DFT results

TaNiIr [C2/m] / DFT (r2SCAN) / formation energy -0.5 eV/atom
PbPa2F11 [Ibam] / DFT (r2SCAN) / formation energy -3.8 eV/atom
C7H7Cl2N [P21/c] / r2SCAN+rVV10 / formation energy -0.1 eV/atom
Ag2ZnSiSe4 [No. 7] / PET-OMAD-S (machine-learned potential) / formation energy -0.4 eV/atom
BaCuZn2 [No. 63] / MACE-MPA-0 (machine-learned potential) / formation energy -0.2 eV/atom
Na3Y3ZrS8 [No. 166] / DFT (r2SCAN) / formation energy -2.1 eV/atom
FrYSe2 [No. 166] / r2SCAN+D3(BJ)-ATM / formation energy -2.0 eV/atom
C12H10CdN2O8 [P2/c] / r2SCAN+rVV10 / formation energy -0.5 eV/atom
Ni3Pd [No. 44] / DFT (r2SCAN) (remark: doubtful: it includes the strain energy of another functional's geometry) / formation energy 0.1 eV/atom
Bi2GeTe4 [No. 160] / r2SCAN+rVV10 / formation energy -0.2 eV/atom [measured: Bi2GeTe4 (R-3m): formation enthalpy -149.8 kJ/mol (298 K, EMF)]
Rb3PrBi2S6 [No. 12] / r2SCAN+rVV10 / formation energy -1.3 eV/atom
K2CdGe [No. 63] / WC (remark: doubtful: it includes the strain energy of another functional's geometry) / formation energy -0.1 eV/atom